Simulation summary

formula & space group & theory & result \\
\hline
A15 Nb$_3$Ir & - & r²SCANh & cell volume (Z = 2) 135.9 Å³; volume per atom 16.99 Å³ \\
K3ScF6 & C2/m & HSE06 & cell volume V (Z = 2) 355.8 Å³ \\
Sc$_2$RuAu & No. 221 & r2SCAN & volume of the conventional unit cell (16 atoms) 284.6 Å³ \\
LiPbSb & No. 216 & r2SCAN & unit-cell volume 381.7 Å³; number of formula units Z 4 \\
Sr$_2$Rh$_4$IrB$_4$ & No. 69 & r2SCAN & unit cell volume (Z = 4) 627.0 Å³ \\
LiFe$_6$Ge$_4$ & No. 166 & r2SCAN & unit cell volume (hexagonal axes, Z = 3) 433.6 Å³ \\
In3GaAsSb3 & R3m & MACE-MPA-0 (machine-learned potential) & cell volume V (hexagonal axes) 790.7 Å³; number of atoms in the cell 24 \\
Ba$_2$ScNbO$_6$ & No. 123 & MACE-MPA-0 (machine-learned potential) & unit-cell volume (10 atoms) 145.7 Å³ \\
Ba$_4$PdO$_6$ & No. 167 & r2SCAN & volume of the unit cell (hexagonal axes, 66 atoms) 1150 Å³ \\
Ga$_2$AlN$_2$P & No. 156 & r2SCAN & unit cell volume 164.4 Å³; number of atoms in the cell 12 \\
ZrPb$_3$O$_8$ & No. 21 & PBEsol & volume of the unit cell 376.1 Å³; number of atoms in the cell 24; volume per atom 15.67 Å³ \\
Rb$_2$Ni$_3$TiF$_{12}$ & No. 166 & PBE+U & cell volume V (hexagonal axes) 859.1 Å³; number of atoms in the cell 54 \\